r²SCAN+U gives Sr16Cu7CrO28 (space group P1) (remark: the magnetic order is undecided) a magnetic moment of 3.00 μB per formula unit.
r²SCAN gives W8C7 (space group P-6m2) a magnetic moment of 0.00 μB per formula unit.
r²SCAN predicts that Th5AsS4 (space group Immm) has a magnetic moment of 0.00 μB per formula unit.
r²SCAN gives NiZn2 (space group P-3) a magnetic moment of 0.00 μB per formula unit.
r²SCAN+U+rVV10 gives Cu2CoSbO5 (space group C2) (remark: the magnetic order is undecided) a magnetic moment of 0.5 μB per formula unit.
r²SCAN+SOC gives CrSi2 (space group P4/mmm) (remark: not the ground state) a magnetic moment of 1.83 μB per formula unit.
r²SCAN+rVV10 predicts that RbBeP (space group P4/nmm) has a magnetic moment of 0.00 μB per formula unit.
HSE06+D3 predicts that Li2SiTeSe2 (space group Cmc21) has a magnetic moment of 0.00 μB per formula unit.
r²SCAN+U predicts that Li3CrF6 (space group Fm-3m) has a magnetic moment of 0.00 μB per formula unit.
r²SCAN predicts that CaCoN (space group P4/mmm) has a magnetic moment of 0.00 μB per formula unit.
r²SCAN gives NaZrSe2 (space group I41/amd) a magnetic moment of 0.00 μB per formula unit.
PBEsol predicts that FeRh4In5 (space group P4/mmm) (remark: doubtful; another spin order may be lower) has a magnetic moment of 2.09 μB per formula unit.
OFR2 gives FeAl6 (space group Cmcm) a magnetic moment of 0.00 μB per formula unit.
r²SCAN gives LuThPd2 (space group Amm2) a magnetic moment of 0.00 μB per formula unit.
mBEEF gives CrBi3Se6S2 (space group C2/m) (remark: another spin order may be lower) a magnetic moment of 2.10 μB per formula unit.
PBEsol predicts that LiAgCu2Se2 (space group P4/nmm) has a magnetic moment of 0.00 μB per formula unit.
r²SCAN gives Ti8ON3 (space group Immm) a magnetic moment of 0.00 μB per formula unit.
PBE+U gives Ge2Fe2O5 (space group P-3m1) (remark: another spin order may be lower) a magnetic moment of 8.23 μB per formula unit.
r²SCAN gives HfTiNi2Ir4 (space group I4/mmm) a magnetic moment of 0.00 μB per formula unit.
r²SCAN predicts that Pm2SiO4Se (space group Pbcm) (remark: 4f moments left out) has a magnetic moment of 0.00 μB per formula unit.
optB86b-vdW predicts that Ti2CuAg (space group Pmma) has a magnetic moment of 0.00 μB per formula unit.
r²SCAN+rVV10 gives CaRh2O4 (space group Pnma) a magnetic moment of 0.00 μB per formula unit.
r²SCAN+U+rVV10 gives CsNaCoI4 (space group P21/m) a magnetic moment of 0.00 μB per formula unit.
r²SCAN predicts that Cr2Ni3Pt3 (space group Pmmm) has a magnetic moment of 4.53 μB per formula unit.
r²SCAN+rVV10 gives MnSe5F (space group P1) (remark: another spin order may be lower) a magnetic moment of 4.83 μB per formula unit.
r²SCAN gives Rh2Zr2O7 (space group Fd-3m) a magnetic moment of 0.00 μB per formula unit.
HSE06 gives Li2Ti7Nb6O30 (space group P3) a magnetic moment of 0.00 μB per formula unit.
r²SCAN predicts that Rb2KZrSeIF4 (space group I4mm) has a magnetic moment of 0.00 μB per formula unit.
HSE06 predicts that Heusler MnPd2In has a magnetic moment of 4.63 μB per formula unit.
PBEsol gives Fe2CoPd5 (space group P4/mmm) (remark: another spin order may be lower) a magnetic moment of 9.91 μB per formula unit.
PBEsol predicts that Ca3InTe4 (space group Pm-3m) has a magnetic moment of 0.00 μB per formula unit.
PBE+U gives Mg3NiP2O9 (space group C2/m) (remark: another spin order may be lower) a magnetic moment of 2.00 μB per formula unit.